crystal  symmetry  method  result
SbPbBiO6  P312, #149  DFT (PBE)  volume of the conventional unit cell (Z = 1) 142.9 Å³
CsRb  P4/mmm  SevenNet-l3i5 (machine-learned potential)  volume of the conventional unit cell 203.7 Å³; number of formula units Z 1
ZnBeS2  Pna2_1, #33  HSE06 hybrid DFT  volume of the conventional unit cell (Z = 4) 270.2 Å³
BeMg3Se2Te2  Pmm2, #25  HSE06 hybrid DFT  volume of the conventional unit cell (8 atoms) 216.7 Å³